Q: What does DFT (r2SCAN) give for the TaTi₄N₅ (01-18) surface (space group R3m, No. 160)?
A: The surface formation energy is 1.81 J/m².

As measured, VCrO4 (Cmcm) has a Néel temperature of 51 K.
Q: What does r2SCAN+U give for orthorhombic VCrO₄ (space group Cmcm, No. 63)?
A: The TN is 28 K, the magnetic ordering temperature in the mean-field approximation is 41 K, the TCW is -28 K, the magnon bandwidth W is 11 meV, the maximum spin-wave velocity is 2.6 km s⁻¹ and the lowest magnon propagation speed is 1.8 km s⁻¹.

Task: estimate the r2SCAN + spin-orbit coupling result for LaCO (space group C2/m).
Answer: valence-band spin splitting 0.00 meV, linear-in-k valence-band spin-splitting parameter 0.00 eV Å, SOC-induced conduction-band spin splitting 0.00 meV and k-linear conduction-band spin-splitting coefficient 0.00 eV Å

Task: estimate the r2SCAN+U result for CsCoInF6 (space group Imma).
Answer: conduction-band density-of-states effective mass 0.60 m₀, effective density of states in the conduction band at 300 K 1.2e+19 cm^-3, energy offset of the next same-spin conduction band 0.88 eV, effective mass of a hole (m*h) 8.5 m₀, m*_DOS,h 9.7 m₀ and valence-band effective DOS at 300 K 7.6e+20 cm^-3

Q: What does DFT (r2SCAN) give for ScHoSe (space group P4/nmm, No. 129)?
A: The mean surface energy of the equilibrium morphology is 0.61 J/m², the fraction of the Wulff shape covered by the predominant {hkl} family is 54 %, the flatness of the equilibrium crystal shape is 2.25, the degree of elongation of the equilibrium particle shape is 1, the equilibrium crystal shape (ECS) sphericity Ψ is 0.76 and the formation energy of a 5 nm nanoparticle is -1.173 eV/atom.

Task: estimate the DFT (r2SCAN) result for Ga₂BaO₄ (space group P6₃, No. 173).
Answer: m*h,∥c 2.1 m₀

Q: What does r2SCAN+rVV10 give for Sr(10-11) [P6₃/mmc] grown on LaPd₃(100) [Pm-3m]?
A: The ideal work of separation is 2.62 J/m², the minimum interfacial distance is 2.72 Å and the contact potential difference is -2.19 eV.

In experiments on MgGeO3 (phase not stated), the refractive index is 1.759 (at 589 nm, greatest principal value).
Task: estimate the MN15-L result for CaIrO3-type MgGeO₃.
Answer: strong-absorption onset (α = 10 μm⁻¹) 5.641 eV, R at 589 nm 9.177 %, refractive index at 589 nm 1.869, k (589 nm) 0.000, refractive index at 193 nm 2.072 and k (193 nm) 0.203

Q: What does DFT (r2SCAN) give for MgCoNiAl (space group F-43m)?
A: The unscreened plasma frequency is 4.41 eV, the r.m.s. Fermi speed is 5.75 ×10⁵ m/s and the product of resistivity and mean free path is 15.1 ×10⁻¹⁶ Ω m².

Q: What does DFT (r2SCAN) give for VTiNiS₄ (space group Cm, No. 8)?
A: The second-order elastic constant C44 is 68.4 GPa, the second-order elastic constant C55 is 59.1 GPa, the second-order elastic constant C66 is 39.7 GPa, the second-order elastic constant C15 is -8.9 GPa, the second-order elastic constant C25 is 5.9 GPa and the second-order elastic constant C35 is 6.1 GPa.

Q: What does r2SCAN+rVV10 give for the (112) surface of Mg2RhCuSb2 (space group I-42d)?
A: The surface formation energy is 1.21 J/m².

Task: estimate the DFT (r2SCAN) result for Au₂La₆C (space group P2₁/c, No. 14).
Answer: density ρ 7.56 g cm⁻³, formation energy ΔEcp relative to the most competing phases 1 meV per atom, cohesive energy 4.71 eV/atom and electronic density of states at the Fermi level N(EF) 0.88 per eV per atom

Q: What does PET-OMat-S (machine-learned potential) give for Ta3NbW2Ag2 (space group Pmm2)?
A: The wavenumber of the lowest-lying optical phonon at the Brillouin zone centre (negative if imaginary) is 68.76 cm^-1.

Q: What does DFT (r2SCAN) give for Ag₄Zr (space group I4/m, No. 87)?
A: The CIE L* is 78, the CIELAB a* is 3, the CIELAB b* is 5 and the chroma C* is 6.

Q: What does r2SCAN+rVV10 give for Zr₂HfSe₆ (space group P-31m, No. 162)?
A: The energy above the convex hull is 0.0 meV per atom, the cohesive energy is 5.43 eV/atom, the density ρ is 6.04 g cm⁻³ and the ΔHf (incl. SOC) is -1.560 eV/atom.

Q: What does DFT (r2SCAN) give for Ir₂RhFe₃ (space group Cmmm, No. 65)?
A: The normalized volume derivative of the magnetic moment, (V/M)(dM/dV) is 0.42 and the B is 243 GPa.

Task: estimate the r2SCAN + spin-orbit coupling result for mobile holes (h⁺) in AuScGe (space group P6₃mc, No. 186) (remark: The undoped crystal's own electrons and holes change the coefficient by 10 μV/K or more up to 10²⁰ per cm³ at 300 K, up to 10²⁰ at 600 K and up to 10²⁰ at 900 K, and the second set's often at heavier doping and lower temperature too. Those values, of which some even have their sign reversed, hang on the overlap, and on giving electrons and holes the same relaxation time. r2SCAN can close a real gap. HSE06 gives these bands no gap).
Answer: peak relaxation-time-normalized power factor at 300 K 1.1 ×10¹⁰ W/(m K² s), peak relaxation-time-normalized power factor at 600 K 5.5 ×10¹⁰ W/(m K² s) and peak relaxation-time-normalized power factor at 900 K 14 ×10¹⁰ W/(m K² s)

Q: What does r2SCAN+rVV10 give for AsP (space group C2/m, No. 12)?
A: The unscreened plasma frequency is 0.68 eV, the r.m.s. Fermi speed is 2.74 ×10⁵ m/s, the product of resistivity and mean free path is 311 ×10⁻¹⁶ Ω m², the smallest principal plasma frequency is 0.60 eV, the maximum Drude plasma frequency is 0.77 eV and the ρ × λ (best axis) is 240 ×10⁻¹⁶ Ω m².

Q: What does r2SCAN+rVV10 give for Laves phase Bi₂K?
A: The electronic density of states N(EF) with SO coupling is 0.35 per eV per atom.

Q: What does DFT (r2SCAN) give for YSF (space group Pnma, No. 62) (T = 300 K)?
A: The phonon thermal conductivity in the a direction inside one 100 nm grain is 1.9 W/m-K, the phonon thermal conductivity in the b direction inside one 100 nm grain is 4.5 W/m-K and the single-grain lattice thermal conductivity κl (c axis, 100 nm grain) is 3.3 W/m-K.

Task: estimate the DFT (r2SCAN) result for MnCdGe (space group P4/nmm, No. 129).
Answer: E_form -0.03 eV/atom

Task: estimate the r2SCAN+rVV10 result for Bi₆InMg₇ (space group R3, No. 146).
Answer: occupied Bi 6p band center relative to the Fermi level -1.86 eV

Task: estimate the hybrid DFT (HSE06) result for the C_O–Ca_Ga center in beta-Ga₂O₃ (space group C2/m, No. 12) (remark: the host may rearrange around C_O–Ca_Ga(+1)).
Answer: metastable (+1/+2) thermodynamic transition level above the valence band edge 2.41 eV and metastable (+1/+2) thermodynamic transition level below the conduction band edge 1.77 eV

Task: estimate the the study of a defect (r2SCAN, against HSE06's band edges) result for Mg_Al in chalcopyrite AlAgS₂.
Answer: E_f(defect) at EF = (EV + EC)/2 for the most favorable chemical potentials 0.11 eV

Q: What does r2SCAN+U+rVV10 give for AcMnTl₂Cl₈ (space group P-1, No. 2)?
A: The NN Mn–Cl separation is 2.23 Å, the NN Ac–Cl separation is 2.90 Å and the NN Tl–Cl separation is 3.04 Å.

Q: What does DFT (r2SCAN) give for PbSi₆ (space group R-3m, No. 166)?
A: The volume is 22.8 Å³ per atom.

Task: estimate the PBEsol+DMFT result for ZnMnHg₄Mg₂Te₈ (space group I-42m, No. 121).
Answer: long-time d-shell moment in the paramagnet (maximum over sites) 4.823 μB and largest instantaneous d-shell magnetic moment 4.842 μB

Q: What does DFT (r2SCAN) give for Re₃Tb₂Si₅ (space group P4/mnc, No. 128)?
A: The shear elastic modulus is 96.6 GPa, the elastic modulus is 245 GPa, the Poisson's ratio is 0.27, the density ρ is 10.2 g cm⁻³, the B is 172 GPa and the universal elastic anisotropy index is 0.14.

Q: What does hybrid DFT (HSE06) give for C_O in beta-AlAgO₂ (Wyckoff site 4a, x = 0.12, y = 0.17, z = 0.44)?
A: The (0/+1) thermodynamic transition level below the conduction band edge is 1.20 eV and the (−1/0) thermodynamic transition level above the valence band edge is 2.03 eV.

Task: estimate the DFT (r2SCAN) result for FeNiRuGe (space group F-43m).
Answer: NN Fe–Ni separation 2.54 Å, NN Fe–Ru separation 2.54 Å and NN Ni–Ge separation 2.54 Å

Q: What does DFT (r2SCAN) give for Ti₆Zr₂GdBa₆KO₂₄ (space group Cm, No. 8)?
A: The formation energy ΔEcp relative to the most competing phases is 21 meV per atom and the cohesive energy is 6.53 eV/atom.

Q: What does r2SCAN+rVV10 shifted to the HSE06 gap give for C9H8BrIOSe (space group P21)?
A: The direct absorption onset at α = 1 μm⁻¹ is 3.69 eV, the calculated optical absorption onset relative to Eg is 0.22 eV, the direct absorption onset at α = 10 μm⁻¹ is 4.00 eV, the direct-transition absorption coefficient α(589 nm) is 0.00 per μm and the ideal PCE at 0.5 μm absorber thickness (direct transitions only) is 0.8 %.